Crystal, Space group, Method, Result
barium metasilicate, "C2/c, No. 15", r²SCAN, second-order elastic constant C44 41.6 GPa; second-order elastic constant C55 43.0 GPa; second-order elastic constant C66 27.2 GPa; second-order elastic constant C15 -2.8 GPa; second-order elastic constant C25 2.6 GPa; second-order elastic constant C35 -4.0 GPa
szomolnokite (FeSO4·H2O), "C2/c, No. 15", r²SCAN, computed E_g^dir 1.35 eV
strontium hafnium sulfide, "I4/mcm, No. 140", MS0, ΔH_f -1.91 eV atom⁻¹
dicopper tin trisulfide, "Imm2, No. 44", PET-OMAD-S (machine-learned potential), softest optical mode frequency at q = 0 (negative if unstable) 62.11 1/cm